DFT results

## Y8AsP3Se4 in R-3m
r2SCAN meta-GGA results
DOS at E_F: 0.36 per eV per atom

## Mg4Ag4Ga3 in C2/m
r2SCAN meta-GGA results
DOS at E_F: 0.25 per eV per atom

## Pd8Si2Sb in #12
r2SCAN meta-GGA results
DOS at E_F: 0.38 per eV per atom

## AgAu6Ge in #123
r2SCAN meta-GGA results
DOS at E_F: 0.31 per eV per atom

## CaAu4Zn2Ga in R-3m
r2SCAN meta-GGA results
DOS at E_F: 0.34 per eV per atom

## Ag5Au12Al2 in #71
r2SCAN meta-GGA results
DOS at E_F: 0.27 per eV per atom

## NiGeAs4 in P21/c
r2SCAN meta-GGA results
DOS at E_F: 0.25 per eV per atom

## ScTiPt2Cu2Al2 in #115
r2SCAN meta-GGA results
DOS at E_F: 0.49 per eV per atom

## Ta4Mn2Si5 in Ibam
r2SCAN meta-GGA results
DOS at E_F: 0.38 per eV per atom

## Ti6AsN4 in #63
r2SCAN meta-GGA results
DOS at E_F: 0.49 per eV per atom

## Ce2AmN3 in #71
r2SCAN meta-GGA results
DOS at E_F: 1.16 per eV per atom

## C18H16IS8 in #2
r²SCAN+rVV10 results
DOS at E_F: 0.11 per eV per atom